r2SCAN+rVV10 run on La2AsN (P2/c, no. 13) finished: mean Bader basin volume (La) = 23.3 Å³, mean Bader basin volume (As) = 35.3 Å³, mean Bader basin volume (N) = 19.9 Å³
r2SCAN+rVV10 run on rock-salt CdTe (Fm-3m) finished: mean Bader basin volume (Cd) = 19.9 Å³, mean Bader basin volume (Te) = 35.3 Å³
r²SCAN run on ordered Cu2Ga0.5Al0.5 (C2/m, no. 12) finished: mean Bader basin volume (Cu) = 13.3 Å³, mean Bader basin volume (Ga) = 13.7 Å³, mean Bader basin volume (Al) = 7.2 Å³
r²SCAN run on ordered SrHf0.25Zr0.75O3 (P-1, no. 2) finished: mean Bader basin volume (Sr) = 16.4 Å³, mean Bader basin volume (Hf) = 9.8 Å³, mean Bader basin volume (Zr) = 9.9 Å³, mean Bader basin volume (O) = 14.3 Å³
r²SCAN run on BiAl(PO4)2 (C2/m) finished: mean Bader basin volume (Bi) = 17.5 Å³, mean Bader basin volume (Al) = 3.2 Å³, mean Bader basin volume (P) = 2.8 Å³, mean Bader basin volume (O) = 14.3 Å³
r2SCAN+rVV10 run on La6FeBi2 (Fm-3m, no. 225) finished: mean Bader basin volume (La) = 27.6 Å³, mean Bader basin volume (Fe) = 19.0 Å³, mean Bader basin volume (Bi) = 45.5 Å³
r²SCAN run on Ta2Ge (I4/mcm, no. 140) finished: mean Bader basin volume (Ta) = 16.6 Å³, mean Bader basin volume (Ge) = 17.1 Å³
r²SCAN run on Ti2Fe2Ir2ZnAl (P-4m2, no. 115) finished: mean Bader basin volume (Ti) = 8.9 Å³, mean Bader basin volume (Fe) = 13.3 Å³, mean Bader basin volume (Ir) = 23.2 Å³, mean Bader basin volume (Zn) = 11.2 Å³, mean Bader basin volume (Al) = 5.2 Å³
r²SCAN run on Ba4Mg3In (P4/mmm, no. 123) finished: mean Bader basin volume (Ba) = 35.2 Å³, mean Bader basin volume (Mg) = 46.2 Å³, mean Bader basin volume (In) = 48.8 Å³
r²SCAN run on Mg2Rh2Zn (P4/mbm, no. 127) finished: mean Bader basin volume (Mg) = 5.9 Å³, mean Bader basin volume (Rh) = 25.9 Å³, mean Bader basin volume (Zn) = 16.5 Å³
r2SCAN+rVV10 run on PtHBr (Ama2, no. 40) finished: mean Bader basin volume (Pt) = 20.6 Å³, mean Bader basin volume (H) = 3.9 Å³, mean Bader basin volume (Br) = 28.9 Å³
r²SCAN run on MgRh8 (I4/mmm, no. 139) finished: mean Bader basin volume (Mg) = 4.9 Å³, mean Bader basin volume (Rh) = 15.2 Å³
r²SCAN run on La3Rh8In (R3m, no. 160) finished: mean Bader basin volume (La) = 19.3 Å³, mean Bader basin volume (Rh) = 17.9 Å³, mean Bader basin volume (In) = 18.4 Å³
r²SCAN run on La2Mg4IrPt (Amm2) finished: mean Bader basin volume (La) = 25.8 Å³, mean Bader basin volume (Mg) = 11.9 Å³, mean Bader basin volume (Ir) = 44.4 Å³, mean Bader basin volume (Pt) = 42.2 Å³
r²SCAN run on Ga2Sn (Fd-3m, no. 227) finished: mean Bader basin volume (Ga) = 18.9 Å³, mean Bader basin volume (Sn) = 25.7 Å³
r²SCAN run on α-cadmium metaphosphate finished: mean Bader basin volume (Cd) = 15.0 Å³, mean Bader basin volume (P) = 2.9 Å³, mean Bader basin volume (O) = 15.8 Å³